Task: estimate the r²SCAN result for Ca₂Pt₄InSi₃ [P4̄m2].
Answer: colour CIELAB (L*) 81, colour CIELAB (a*) -2, colour CIELAB (b*) 6 and colour CIELAB (C*) 6

Task: estimate the r²SCAN result for Hf₄Zn₂Al₅ [P2/m].
Answer: colour CIELAB (L*) 79, colour CIELAB (a*) 1, colour CIELAB (b*) 3 and colour CIELAB (C*) 3